r²SCAN+U run on tetragonal BaYCuFeO₅ (P4mm) finished: band gap pressure coefficient = 4.5 meV/GPa, calculated dE_g/d ln V = -0.47 eV, logarithmic volume derivative of the magnetic moment = 0.12, bulk modulus (K) = 105 GPa
r²SCAN + spin-orbit coupling run on tetragonal Sc₂MnCuC (P4/mmm) finished: Cu orbital moment for magnetization along the c axis = -0.009 Bohr magnetons, orbital moment per Cu atom (M ∥ a) = -0.005 Bohr magnetons
r²SCAN+rVV10 run on ScB₂(101̄1) [P6/mmm] covered by Pt(110) [Fm3̄m], fit 3 finished: work of separation = 4.49 J/m², smallest cross-interface atomic separation = 2.13 angstrom, contact potential difference = 1.68 eV
DFT (r2SCAN) run on tetragonal ScInN₂ (P4/nmm) finished: D_calc = 6.448 g/cm3, mean nearest-neighbour distance = 2.249 angstrom, a = 3.246 angstrom, cell parameter along the c axis = 9.182 angstrom, mean In-site bond distance (CN = 6) = 2.311 angstrom